First-principles data

Within r2SCAN, Ni8SbP2 in C2/m, #12 is found to have a Ni–P nearest-neighbor distance of 2.15 angstrom and a Ni–Sb nearest-neighbor distance of 2.48 angstrom.
Within r2SCAN, Sr2IrAgC in P4/mmm is found to have an Ir–C nearest-neighbor distance of 1.92 angstrom, a Sr–C nearest-neighbor distance of 2.76 angstrom and a Sr–Ag nearest-neighbor distance of 3.36 angstrom.
Within r2SCAN+rVV10, C15H9BF2O3 in P-1, #2 is found to have a C–H nearest-neighbor distance of 1.08 angstrom, a C–O nearest-neighbor distance of 1.29 angstrom, a B–F nearest-neighbor distance of 1.37 angstrom and a nearest-neighbour C–C distance of 1.37 angstrom.
double perovskite Ba2YbOsO6 was studied in r2SCAN, where its Os–O nearest-neighbor distance equals 1.96 angstrom, its Yb–O nearest-neighbor distance equals 2.20 angstrom and its Ba–O nearest-neighbor distance equals 2.94 angstrom.
Sr2CuF6 in Pba2, #32 was studied in r2SCAN, where its Cu–F nearest-neighbor distance equals 1.89 angstrom and its Sr–F nearest-neighbor distance equals 2.42 angstrom.
Within r2SCAN, CuAg2Al6 in Immm, #71 is found to have a Cu–Al nearest-neighbor distance of 2.48 angstrom and an Ag–Al nearest-neighbor distance of 2.61 angstrom.
Hg3Se2Br2 in C2/m was studied in r2SCAN+rVV10, where its Hg–Se nearest-neighbor distance equals 2.51 angstrom and its Hg–Br nearest-neighbor distance equals 2.87 angstrom.
Within r2SCAN, Fe2Al5 in P6_3/mmc, #194 is found to have a Fe–Al nearest-neighbor distance of 2.36 angstrom.
Within r2SCAN+rVV10, VOF3 in Pc is found to have a V–O nearest-neighbor distance of 1.61 angstrom and a V–F nearest-neighbor distance of 1.73 angstrom.
Within r2SCAN, La2CuZn in P4/mmm, #123 is found to have a La–Cu nearest-neighbor distance of 3.17 angstrom and a La–Zn nearest-neighbor distance of 3.25 angstrom.
Y2Co2Ga in Cmmm was studied in r2SCAN, where its nearest-neighbour Co–Co distance equals 2.22 angstrom, its Co–Ga nearest-neighbor distance equals 2.72 angstrom and its Y–Co nearest-neighbor distance equals 2.90 angstrom.
Within r2SCAN, NbNi6Ga in P4/mmm, #123 is found to have a Ni–Ga nearest-neighbor distance of 2.51 angstrom, a nearest-neighbour Ni–Ni distance of 2.51 angstrom and a Nb–Ni nearest-neighbor distance of 2.55 angstrom.